Calculated properties

r2SCAN+rVV10 predicts that Ba2Pd3InSb4 (P-4m2) has a quadrupole coupling size (In) of 96.3 MHz and a highest NQR line (In) of 16.1 MHz.
r²SCAN predicts that orthorhombic Rh2Zr2Sc (No. 63) has a mean Bader basin volume (Sc) of 11.1 Å³, a mean Bader basin volume (Zr) of 16.4 Å³ and a mean Bader basin volume (Rh) of 23.8 Å³.
r²SCAN gives monoclinic Au4MgGe (No. 15) a nearest neighbours (Au–Ge) of 2.63 Å and a nearest neighbours (Mg–Au) of 2.85 Å.
r²SCAN predicts that monoclinic AgCo4La8 (No. 12) has a magnetisation of 0.012 T and a spin polarisation at Fermi level of 5 %.
r2SCAN+rVV10 gives monoclinic Rb2AsHCl6 (No. 8) an energy above hull of 13 meV/atom, a cohesive energy of 2.93 eV/atom and a density of 2.93 g/cm³.
r²SCAN gives Ca2YMgSe4 (P2/m) an interband ε2 (3 eV) of 0.36 and an interband ε2 (5 eV) of 7.1.
r2SCAN+U+rVV10 gives KCoMoCl6 (C2) a mean Bader charge (K) of 0.88 e, a mean Bader charge (Co) of 1.28 e, a mean Bader charge (Mo) of 1.76 e and a mean Bader charge (Cl) of -0.65 e.
r²SCAN gives pyrochlore Re2Cd2O7 a states at Fermi level with spin-orbit coupling of 0.23 per eV per atom.